Calculated properties

- Ce4O4Se3 (space group Amm2): r2SCAN states at the Fermi level per eV per atom of its element (Ce 5d) 0.016, states at the Fermi level per eV per atom of its element (Ce 4f) 0.94, states at the Fermi level per eV per atom of its element (O 2p) 0.010, states at the Fermi level per eV per atom of its element (Se 4p) 0.056
- CsGeSbI6 (space group P312), P = 1 GPa: LAK calculated smallest direct gap 2.443 eV
- YBiTeO6 (space group P-31c), conduction electrons: r2SCAN with spin–orbit coupling Seebeck coefficient at 600 K (doping 1e+18 per cm³) -632 μV/K, Seebeck coefficient at 600 K (doping 1e+19 per cm³) -436 μV/K, Seebeck coefficient at 600 K (doping 1e+20 per cm³) -259 μV/K, Seebeck coefficient at 600 K (doping 1e+21 per cm³) -114 μV/K
- C2H12Cl4N4O2OsS2 (space group P-4): r2SCAN+rVV10 gap slope with pressure -43.0 meV/GPa, calculated gap slope with log volume 0.78 eV, calculated least direct gap slope with log volume 0.68 eV, log moment slope with log volume 0.22, hydrostatic bulk modulus 18.2 GPa